First-principles data

Compound; Symmetry; Functional; Surface energy [J/m²]
Sr4Sb2Te(001) slab; I-42d; r2SCAN+rVV10; 0.75